Calculated properties

| Formula | Space group | Functional | Result |
|---|---|---|---|
| beta-sodium monouranate | Pbca | r2SCAN meta-GGA | average partial charge on sodium by Bader partitioning 0.89 e; average partial charge on uranium by Bader partitioning 2.97 e; average partial charge on oxygen by Bader partitioning -1.19 e |
| Ba3AgIn2 | Cmmm | r2SCAN meta-GGA | V_zz(Ag) 3.61 ×10²¹ V/m²; electric field gradient asymmetry η at the silver nucleus 0.72; V_zz(In) -2.79 ×10²¹ V/m²; electric field gradient asymmetry η at the indium nucleus 0.05; magnitude of the In quadrupole coupling constant 52.2 MHz; max. NQR freq. (In) 8.69 MHz |